Simulation summary

formula  space group  functional  result
Na2NpTi2S6  C2/m  r2SCAN meta-GGA  on-site magnetic moment m_Np 3.19 μB; on-site magnetic moment m_Ti 0.64 μB
Mn3FeN4  I-42m  r2SCAN meta-GGA  on-site magnetic moment m_Fe -2.85 μB; on-site magnetic moment m_N -0.13 μB
TlAgMoCl6  P21  r2SCAN+U+rVV10  on-site magnetic moment m_Ag -0.29 μB; on-site magnetic moment m_Mo 1.97 μB
Ni7Pd  P-6m2  r2SCAN meta-GGA  on-site magnetic moment m_Pd 0.27 μB
K2IrBr6  Fm-3m  r2SCAN+rVV10  on-site magnetic moment m_Ir 0.51 μB; on-site magnetic moment m_Br 0.05 μB
Sc3Ni8Pt  R3m  r2SCAN meta-GGA  on-site magnetic moment m_Pt 0.07 μB
Cr2HfS4  C2/m  r2SCAN meta-GGA  on-site magnetic moment m_Cr 3.14 μB; on-site magnetic moment m_Hf 0.18 μB
Na2CoPt2O6  C2/m  r2SCAN+U  on-site magnetic moment m_Co 2.59 μB
Na2PbPuCl8  P2/m  r2SCAN+U  on-site magnetic moment m_Pu 3.89 μB
Zr2Co3Cu4  Fmmm  r2SCAN meta-GGA  on-site magnetic moment m_Zr -0.17 μB
TaCo4B2  Cmmm  r2SCAN meta-GGA  on-site magnetic moment m_B -0.05 μB
C14H18Fe  P-1  r2SCAN+rVV10  on-site magnetic moment m_Fe 1.09 μB
Na4Mn3ZrSe8  R-3m  r2SCAN meta-GGA  on-site magnetic moment m_Mn 4.16 μB; on-site magnetic moment m_Zr 0.07 μB
SrHfNi10  Pmmm  r2SCAN meta-GGA  on-site magnetic moment m_Sr -0.04 μB; on-site magnetic moment m_Hf -0.10 μB
PuGa2  P6/mmm  r2SCAN meta-GGA  on-site magnetic moment m_Pu 5.16 μB
Nb6CoGa  Pm-3  r2SCAN meta-GGA  on-site magnetic moment m_Nb 0.00 μB